When NiAuTe₄ (P2/m, no. 10) is calculated with r²SCAN+rVV10, the computed band gap with spin-orbit coupling is 0.00 eV.
When SrCaPt₂Ga₄ (Amm2, no. 38) is calculated with DFT-r2SCAN, the computed band gap with spin-orbit coupling is 0.00 eV.
When BaSrSn₄ (F-43m, no. 216) is calculated with DFT-HSE06, the computed band gap with spin-orbit coupling is 0.00 eV.
When La₄SbSeS₂ (P2/m, no. 10) is calculated with r²SCAN+rVV10, the computed band gap with spin-orbit coupling is 0.00 eV.
When Rb₂TlCdF₆ (I4/m, no. 87) is calculated with DFT-r2SCAN, the computed band gap with spin-orbit coupling is 0.00 eV.
We ran DFT-r2SCAN on Ti5Mn4Sn (P4/mmm) and found that its computed band gap with spin-orbit coupling is 0.00 eV.
We ran r²SCAN+U on K2Pu2Cl7 (Cmmm) and found that its computed band gap with spin-orbit coupling is 0.00 eV.
When Y3SbP2 (P-3m1) is calculated with DFT-HSE06, the computed band gap with spin-orbit coupling is 0.00 eV.
When La₄RhPTe₂ (P2/m, no. 10) is calculated with r²SCAN+rVV10, the computed band gap with spin-orbit coupling is 0.00 eV.
We ran r²SCAN+rVV10 on Y₁₀SiSb₅ (Pmc2₁, no. 26) and found that its computed band gap with spin-orbit coupling is 0.00 eV.
When a random mixed crystal of Sr₁.₅Ba₁.₅V₂O₈ (R-3m, no. 166) is calculated with DFT-HSE06, the computed band gap with spin-orbit coupling is 5.32 eV, the computed least direct gap is 5.57 eV and the computed gap bowing is 0.03 eV.
When Sr4Ti3TaO12 (Im-3m) is calculated with r²SCAN+U, the computed band gap with spin-orbit coupling is 0.00 eV.
We ran DFT-HSE06 on Sr₃Ga₂Sn₃ (Cmcm, no. 63) and found that its computed band gap with spin-orbit coupling is 0.00 eV.
We ran DFT-HSE06 on a random mixed crystal of Cd₀.₈₈₆Mg₀.₁₁₄Te (F-43m, no. 216) and found that its computed band gap with spin-orbit coupling is 1.50 eV and its computed gap bowing is 0.16 eV.
When BaTe₃ (Pmm2, no. 25) is calculated with r²SCAN+rVV10, the computed band gap with spin-orbit coupling is 0.00 eV.
We ran HSEsol on Cs₁₀As₂S₈BrCl₃ (Cm, no. 8) and found that its computed band gap with spin-orbit coupling is 3.40 eV, its density is 3.38 g/cm³ and its energy above competing phases is 54 meV/atom.